Calculated properties

1. P3121 GeO2(10-10) on P42/mnm SnO2(101): r²SCAN+rVV10 with HSE06 band edges valence offset (film less substrate) 0.103 eV, conduction offset (film less substrate) 2.68 eV
2. film of Ca4Sb2O (001) on Rb2SnCl6 (100): r²SCAN+rVV10 with HSE06 band edges valence offset (film less substrate) 3.87 eV, conduction offset (film less substrate) 1.46 eV